DFT results

formula	symmetry	method	formation energy [eV per atom]
KLi3Mn4F12	Im-3	r2SCAN+U	-3.00
orthorhombic Li2ZrGeN2O2	Pmm2, No. 25	r2SCAN	-1.60